Calculations on mobile holes (h⁺) in 1T-hafnium diselenide with PBEsol on HSE06 bands with spin–orbit coupling yield a m*_cond ∥ a at T = 300 K of 0.29 m_e and an inertial (conductivity) effective mass parallel to c at 300 K of 0.94 m_e.
With PBEsol on HSE06 bands, we obtain for electron transport in geikielite (magnesium titanate) (remark: At their thermal speed the carriers would travel less than 0.5 nm between collisions, so transport in bands, which the calculation assumes, doesn't hold) a m*_cond ∥ a at T = 300 K of 3.6 m_e and an inertial (conductivity) effective mass parallel to c at 300 K of 10 m_e.